Compound	Space group	Functional	300 K mean free path of conduction electrons [nm]
C3InZr4	R-3m, no. 166	phonons alone in PBEsol, at 300 K	13.3